With Boltzmann transport at a constant relaxation time (r2SCAN's bands fitted to HSE06's, with spin-orbit coupling), we obtain for Hg2ScLaLi2Sb4 [P-3m1] (temperature: 300, bands: hse06) a thermopower of the undoped material at 300 K of -17 μV/K.
With DFT-r2SCAN, we obtain for PtRhNiCo [I-4m2] an interband part of Im ε(ω) at a photon energy of 0.5 eV of 48, an interband part of Im ε(ω) at a photon energy of 0.75 eV of 33, an interband part of Im ε(ω) at a photon energy of 1 eV of 40, an interband part of Im ε(ω) at a photon energy of 1.25 eV of 40, an interband part of Im ε(ω) at a photon energy of 1.5 eV of 38 and an interband part of Im ε(ω) at a photon energy of 2 eV of 30.
Calculations on ordered Sn0.5Si0.5O2 [I41md] with DFT (LDA) (remark: doubtful: it includes the strain energy of another functional's geometry) yield a formation enthalpy of -2.4 eV/atom.
Calculations on InPd4La2As3 [P-4m2] with DFT-r2SCAN yield an interband part of Im ε(ω) at a photon energy of 3 eV of 10 and an interband part of Im ε(ω) at a photon energy of 5 eV of 8.6.
Calculations on YLaCaO4 [Pnma] with DFT-HSE06 yield a computed Eg of 4.6 eV.
With DFT-r2SCAN, we obtain for Ni12Co5Y2 [R-3m] an Y 4d orbital occupancy per atom of 2.3, an occupied Y 4d band centre relative to EF of -2.88 eV, a Co 3d orbital occupancy per atom of 7.7, an occupied Co 3d band centre relative to EF of -3.05 eV, a Ni 3d orbital occupancy per atom of 8.8 and an occupied Ni 3d band centre relative to EF of -2.25 eV.
Calculations on LaTa2O5N [P21] with DFT-r2SCAN yield an a-axis lattice thermal conductivity at 300 K (r2SCAN, phonon BTE) of 5.11 W m⁻¹ K⁻¹, a κph(300 K) parallel to b from the Peierls–Boltzmann equation at the r²SCAN level of 4.24 W m⁻¹ K⁻¹, a lattice thermal conductivity along [001] at 300 K obtained by solving the BTE with r2SCAN force constants of 7.57 W m⁻¹ K⁻¹, a phonon MFP at 50% of cumulative κL at 300 K from the Boltzmann transport equation with r2SCAN of 37.5 nm, a Tr(κL)/3 of the isotopically pure material at 300 K (BTE, r2SCAN functional) of 5.64 W m⁻¹ K⁻¹ and a 4ph scattering rate Γ_4ph normalised by the total rate for heat-carrying modes at 300 K (BTE with r2SCAN force constants) of 3.9 %.
With r2SCAN shifted to the HSE06 gap, we obtain for HgCuRb2F6 [I4/mmm] a direct absorption edge (α = 1 μm⁻¹) of 3.66 eV, a computed absorption onset relative to the band gap of 0.05 eV, a direct absorption edge (α = 10 μm⁻¹) of 3.77 eV, a coefficient of direct absorption for 589 nm light of 0.00 per μm and a limiting efficiency of a 0.5-micrometre-thick solar cell based on the direct absorption spectrum of 0.7 %.
With DFT-r2SCAN, we obtain for RbB6 (rubidium hexaboride) [Pm-3m] a D_calc of 3.21 g/cm3 and a DOS at the Fermi level of 0.18 per eV per atom.
Calculations on TeS2 (tellurium disulfide) [Pbcn] with DFT-HSE06 yield a computed Eg^dir of 1.98 eV, a computed band gap with SOC of 1.93 eV and a computed minimum vertical band gap in the presence of SOC of 1.93 eV.
Calculations on MoO3 (molybdic anhydride) [P63/m] (T = 600 K) with DFT-r2SCAN yield an a-axis κph within one 100 nm crystallite of 0.81 W m⁻¹ K⁻¹, a phonon thermal conductivity in the b direction inside one 100 nm grain of 0.81 W m⁻¹ K⁻¹ and a grain-interior phonon thermal conductivity parallel to c at 100 nm grain size of 4.0 W m⁻¹ K⁻¹.
With vdW-DF3-opt2, we obtain for La2Pd2GeAs [P-6m2] a computed Eg of 0.0 eV.
Calculations on ThFe5 [P6/mmm] with DFT-r2SCAN yield a worst-axis resistivity scaling figure of merit ρ0 × λ of 14.2 ×10⁻¹⁶ Ω m² and a current spin polarisation P of 10 %.
Calculations on Ga2Co21B6 [Fm-3m] (T = 600 K) with DFT-r2SCAN yield a force from third-order IFCs as % of that from second-order IFCs at classical thermal displacements of 25, a 4ph percentage of the scattering rate of heat-carrying modes of 14 and a percentage contribution of tunneling to thermal conductivity of 22.
With DFT-HSE06, we obtain for an O vacancy in SrGa2O4 (strontium gallate) [P21/c] (4e Wyckoff site, (x, y, z) = (0.45, 0.14, 0.47)) (remark: further charges may be stable) a trap level Et − Ev (+2/0) of 2.36 eV and a trap depth Ec − Et (+2/0) of 2.21 eV.
With DFT-r2SCAN, we obtain for MnCu4Ga [Cmmm] an elastic stiffness constant C11 of 259 GPa, an elastic stiffness constant C12 of 118 GPa, an elastic stiffness constant C13 of 34.8 GPa, an elastic stiffness constant C22 of 178 GPa, an elastic stiffness constant C23 of 123 GPa and an elastic stiffness constant C33 of 262 GPa.